LaRhIn (space group P-62m), (11-21)-oriented surface, RhIn termination above La by DFT-r2SCAN → vacuum work function 3.75 eV
ZnBi2SnO6 (space group R3) by LDA+U → volume per atom 12.7 Å3/atom
KCl(100) grown on LaBO3(101) by r²SCAN+rVV10 → work of interfacial separation 0.509 J/m^2, d_min (film–substrate) 2.59 Å, interface dipole potential -0.287 eV
W2Mo6Cr (space group P-3m1) by DFT-r2SCAN → density of states at the Fermi level with spin-orbit coupling 0.51 per eV per atom
TiTaSe4 (space group P2/m) by r²SCAN+rVV10 → reflectance dip wavelength 460 nm, reflectivity at the dip 22 %
AcPtH2 (space group R-3m) by DFT-r2SCAN → 1s orbital population per H atom (occupied states) 1.0, hydrogen 1s band centre (filled states only, Fermi level at zero) -6.14 eV
Mn2TiTe6 (space group C2/m) by r²SCAN+rVV10 → density of states at the Fermi level with spin-orbit coupling 0.43 per eV per atom
MgZnSSe (space group R3m) by DFT-r2SCAN → calculated bandgap energy 2.21 eV